DFT results

La2Mn2O3Se2 (I4/mmm) was studied in HSE06, where its total magnetic moment equals 0.00 μB per formula unit.